Simulation summary

Q: What does DFT (PBEsol) give for sodium indium double tungstate (NaInW<sub>2</sub>O<sub>8</sub>) [P2]?
A: The cell volume V is 145.6 Å³ and the number of formula units Z is 1.

Q: What does PET-OMat-S (machine-learned potential) give for Ge6SeTe5 [Cm]?
A: The unit cell volume is 664.1 Å³, the number of formula units Z is 2 and the volume per atom is 27.67 Å³.

Q: What does rev-vdW-DF2 give for low-temperature germanium(IV) sulfide [Fdd2]?
A: The volume of the unit cell (72 atoms) is 1840 Å³.

Q: What does r2SCAN meta-GGA give for Sr<sub>6</sub>Si<sub>2</sub>C [I4/m]?
A: The unit-cell volume is 577.1 Å³ and the number of atoms in the cell is 18.